Computed values

r²SCAN run on MgPdAgAl (F-43m, No. 216) finished: energy above hull = 72 meV/atom, cohesive energy = 3.56 eV/atom, states at Fermi level = 0.28 per eV per atom, unenhanced Sommerfeld coefficient = 2.64 mJ/(mol K²), density = 7.00 g/cm³
r²SCAN run on Pd13Si2 (P-1, No. 2) finished: energy above hull = 33 meV/atom, cohesive energy = 4.47 eV/atom, states at Fermi level = 0.53 per eV per atom, unenhanced Sommerfeld coefficient = 18.9 mJ/(mol K²), density = 10.84 g/cm³
r²SCAN run on Y4IrSe3 (Cmmm, No. 65) finished: energy above hull = 27 meV/atom, cohesive energy = 5.66 eV/atom, states at Fermi level = 0.38 per eV per atom, unenhanced Sommerfeld coefficient = 7.20 mJ/(mol K²), density = 6.62 g/cm³, formation energy with spin-orbit coupling = -1.756 eV/atom
r²SCAN run on HfRh2Zn (P4/mmm, No. 123) finished: energy above hull = 19 meV/atom, cohesive energy = 5.56 eV/atom, states at Fermi level = 0.13 per eV per atom, unenhanced Sommerfeld coefficient = 1.24 mJ/(mol K²), density = 12.44 g/cm³, formation energy with spin-orbit coupling = -0.883 eV/atom
r²SCAN run on ordered Ba0.5Sr0.5PdZn (P-3m1, No. 164) finished: energy above hull = 0.0 meV/atom, cohesive energy = 3.06 eV/atom, states at Fermi level = 0.44 per eV per atom, unenhanced Sommerfeld coefficient = 3.12 mJ/(mol K²), density = 6.24 g/cm³
r²SCAN run on Ca2Au2Pb (P4/mbm, No. 127) finished: energy above hull = 0.0 meV/atom, cohesive energy = 3.53 eV/atom, states at Fermi level = 0.37 per eV per atom, unenhanced Sommerfeld coefficient = 4.35 mJ/(mol K²), density = 9.09 g/cm³, formation energy with spin-orbit coupling = -0.770 eV/atom
r²SCAN run on MoMnNi14 (P4/mmm, No. 123) finished: energy above hull = 41 meV/atom, cohesive energy = 4.65 eV/atom, states at Fermi level = 1.12 per eV per atom, unenhanced Sommerfeld coefficient = 42.4 mJ/(mol K²), density = 9.19 g/cm³
r²SCAN run on Ni15Zn4Sn (P4/mmm, No. 123) finished: energy above hull = 26 meV/atom, cohesive energy = 4.05 eV/atom, states at Fermi level = 0.65 per eV per atom, unenhanced Sommerfeld coefficient = 30.8 mJ/(mol K²), density = 9.23 g/cm³, formation energy with spin-orbit coupling = -0.103 eV/atom
r²SCAN run on YIrAsO (P4/nmm, No. 129) finished: energy above hull = 46 meV/atom, cohesive energy = 6.25 eV/atom, states at Fermi level = 0.25 per eV per atom, unenhanced Sommerfeld coefficient = 2.32 mJ/(mol K²), density = 9.45 g/cm³, formation energy with spin-orbit coupling = -1.995 eV/atom
r²SCAN run on MgNiCu (Imma, No. 74) finished: energy above hull = 14 meV/atom, cohesive energy = 3.55 eV/atom, states at Fermi level = 0.53 per eV per atom, unenhanced Sommerfeld coefficient = 3.72 mJ/(mol K²), density = 6.06 g/cm³
r²SCAN run on La5IrAu2 (Pbam) finished: energy above hull = 16 meV/atom, cohesive energy = 4.93 eV/atom, states at Fermi level = 1.01 per eV per atom, unenhanced Sommerfeld coefficient = 19.12 mJ/(mol K²), density = 8.82 g/cm³, formation energy with spin-orbit coupling = -0.740 eV/atom
r²SCAN run on YZr5Ru6 (Cmmm) finished: energy above hull = 11 meV/atom, cohesive energy = 6.52 eV/atom, states at Fermi level = 0.24 per eV per atom, unenhanced Sommerfeld coefficient = 7.0 mJ/(mol K²), density = 9.02 g/cm³
r²SCAN run on La3Al4Si6 (P-3m1, No. 164) finished: energy above hull = 1 meV/atom, cohesive energy = 4.69 eV/atom, states at Fermi level = 0.34 per eV per atom, unenhanced Sommerfeld coefficient = 10.5 mJ/(mol K²), density = 4.07 g/cm³
r²SCAN run on MgPdZn2 (I4/mmm) finished: energy above hull = 19 meV/atom, cohesive energy = 2.62 eV/atom, states at Fermi level = 0.20 per eV per atom, unenhanced Sommerfeld coefficient = 1.92 mJ/(mol K²), density = 7.35 g/cm³
r²SCAN run on Pd9In2Te (P4/mmm, No. 123) finished: energy above hull = 39 meV/atom, cohesive energy = 4.06 eV/atom, states at Fermi level = 0.48 per eV per atom, unenhanced Sommerfeld coefficient = 13.7 mJ/(mol K²), density = 11.25 g/cm³, formation energy with spin-orbit coupling = -0.391 eV/atom
r²SCAN run on Co3Rh3Pt2 (Pmmm, No. 47) finished: energy above hull = 29 meV/atom, cohesive energy = 5.28 eV/atom, states at Fermi level = 0.90 per eV per atom, unenhanced Sommerfeld coefficient = 16.88 mJ/(mol K²), density = 13.59 g/cm³, formation energy with spin-orbit coupling = -0.049 eV/atom
r2SCAN+rVV10 run on LaGa2Bi (P4/mmm, No. 123) finished: energy above hull = 152 meV/atom, cohesive energy = 3.75 eV/atom, states at Fermi level = 0.31 per eV per atom, unenhanced Sommerfeld coefficient = 2.88 mJ/(mol K²), density = 8.15 g/cm³, formation energy with spin-orbit coupling = -0.535 eV/atom
r²SCAN run on Ti3Fe4Si4 (Immm, No. 71) finished: energy above hull = 77 meV/atom, cohesive energy = 5.18 eV/atom, states at Fermi level = 0.52 per eV per atom, unenhanced Sommerfeld coefficient = 13.5 mJ/(mol K²), density = 5.43 g/cm³
r²SCAN run on Ni3ZnB2 (C2/m) finished: energy above hull = 0.0 meV/atom, cohesive energy = 4.93 eV/atom, states at Fermi level = 0.31 per eV per atom, unenhanced Sommerfeld coefficient = 4.44 mJ/(mol K²), density = 7.93 g/cm³
r²SCAN run on Sr4Ca3Zn2 (C2/m, No. 12) finished: energy above hull = 42 meV/atom, cohesive energy = 1.89 eV/atom, states at Fermi level = 0.77 per eV per atom, unenhanced Sommerfeld coefficient = 16.29 mJ/(mol K²), density = 2.66 g/cm³
r²SCAN run on La2PdCu (P21/m) finished: energy above hull = 14 meV/atom, cohesive energy = 4.45 eV/atom, states at Fermi level = 0.94 per eV per atom, unenhanced Sommerfeld coefficient = 8.84 mJ/(mol K²), density = 7.29 g/cm³
r²SCAN run on Sr2AuGa3Sn4 (P-4m2, No. 115) finished: energy above hull = 84 meV/atom, cohesive energy = 3.25 eV/atom, states at Fermi level = 0.26 per eV per atom, unenhanced Sommerfeld coefficient = 6.1 mJ/(mol K²), density = 6.75 g/cm³, formation energy with spin-orbit coupling = -0.395 eV/atom
r²SCAN run on Ti4Fe2Ga5 (P2/m, No. 10) finished: energy above hull = 84 meV/atom, cohesive energy = 4.19 eV/atom, states at Fermi level = 0.46 per eV per atom, unenhanced Sommerfeld coefficient = 12.0 mJ/(mol K²), density = 6.52 g/cm³
r²SCAN run on Fe2NiCuN (P4/mmm) finished: energy above hull = 76 meV/atom, cohesive energy = 4.56 eV/atom, states at Fermi level = 0.63 per eV per atom, unenhanced Sommerfeld coefficient = 7.45 mJ/(mol K²), density = 7.69 g/cm³